1. VSe2 (space group P-3m1): MS2 (remark: doubtful) magnetic moment per formula unit 0.98 μB